Calculated properties

lanthanum magnesium sulfide (La2MgS3) (space group No. 164) | r2SCAN meta-GGA | luminous transmittance T_lum for a 10 nm thin film 77 % | hyperbolic bandwidth 0.98 eV | avg. Im ε_inter for λ from 800 to 2500 nm 8.1
ordered YSe0.5S0.5 (space group No. 166) | r2SCAN meta-GGA | luminous transmittance T_lum for a 10 nm thin film 59 % | hyperbolic bandwidth 0.54 eV | avg. Im ε_inter for λ from 800 to 2500 nm 25
silver gold fluoride (Ag2AuF8) (space group No. 12) | r2SCAN meta-GGA | luminous transmittance T_lum for a 10 nm thin film 59 % | hyperbolic bandwidth 0.65 eV | avg. Im ε_inter for λ from 800 to 2500 nm 7.1
1H-CaAlSi (space group P-6m2) | r2SCAN meta-GGA | luminous transmittance T_lum for a 10 nm thin film 43 % | hyperbolic bandwidth 0.14 eV | avg. Im ε_inter for λ from 800 to 2500 nm 8.4